Computed values

Compound, Space group, Theory, Remark, Net magnetic moment [μB/formula unit]
hexagonal CaBeSi, No. 194, GGA-PBE, -, 0.00
Hf2Mn3Al, R-3m, r²SCAN, -, 0.00
monoclinic Fr₂Am₃O₆, No. 12, r²SCAN, -, 17.00
monoclinic NbVP₂S₆, No. 5, r²SCAN, -, 0.00
hexagonal Na₄Ba₃N, No. 176, r²SCAN, -, 0.00
MnFe3, C2/m, r²SCAN, another spin order may be lower, 11.34
Tb2YN, P-3m1, r²SCAN, 4f moments left out, 0.00
ZnBeSe2, I-42d, HSE, -, 0.00
spinel CoFe2O4, Fd-3m, r²SCAN+U, -, 7.0
trigonal CSb₇, No. 150, r²SCAN+rVV10, -, 0.00
orthorhombic ScNiAl, No. 62, r²SCAN, -, 0.00
tetragonal La₅Si₃, No. 140, r²SCAN, -, 0.00
LiPdBe2, P4/mmm, r²SCAN, -, 0.00
orthorhombic GdMnO₃, -, HSE, not the ground state, 11.0
La4FeSb2Se10, Pbcm, PBE+U, in its own antiferromagnetic order, 0.00
orthorhombic FeCoSi, No. 62, HISS, -, 3.80